First-principles data

BaY₂Si₃O₁₀ in P2₁/m, No. 11, at T = 600 K
functional: r²SCAN
50% thermal conductivity accumulation frequency at 100 nm grain size: 63 cm^-1
90% thermal conductivity accumulation frequency at 100 nm grain size: 379 cm^-1